Formula & Symmetry & Functional & Result \\
\hline
LaTe3 & Cmcm, No. 63 & r2SCAN+rVV10 & mean net atomic charge of La from Bader analysis 1.67 e; mean net atomic charge of Te from Bader analysis -0.56 e \\
Zn2Ag9La3 & Immm, No. 71 & DFT (r2SCAN) & mean net atomic charge of La from Bader analysis 1.53 e; mean net atomic charge of Ag from Bader analysis -0.51 e; mean net atomic charge of Zn from Bader analysis 0.00 e \\
CaICl & Pnma, No. 62 & r2SCAN+rVV10 & mean net atomic charge of Ca from Bader analysis 1.56 e; mean net atomic charge of I from Bader analysis -0.75 e; mean net atomic charge of Cl from Bader analysis -0.81 e \\
Cs & Cmcm, No. 63 & DFT (r2SCAN) & mean net atomic charge of Cs from Bader analysis 0.00 e \\
Au2La3Ca & Pmc21, No. 26 & DFT (r2SCAN) & mean net atomic charge of Ca from Bader analysis 1.29 e; mean net atomic charge of La from Bader analysis 1.11 e; mean net atomic charge of Au from Bader analysis -2.31 e \\
alpha-EuB2O4 & - & DFT (r2SCAN) & mean net atomic charge of Eu from Bader analysis 1.66 e; mean net atomic charge of B from Bader analysis 2.42 e; mean net atomic charge of O from Bader analysis -1.62 e \\
CaCuP2 & Fmm2 & DFT (r2SCAN) & mean net atomic charge of Ca from Bader analysis 1.43 e; mean net atomic charge of Cu from Bader analysis 0.24 e; mean net atomic charge of P from Bader analysis -0.83 e \\
RuWV2 & P4/mmm, No. 123 & DFT (r2SCAN) & mean net atomic charge of V from Bader analysis 0.93 e; mean net atomic charge of W from Bader analysis -0.71 e; mean net atomic charge of Ru from Bader analysis -1.15 e \\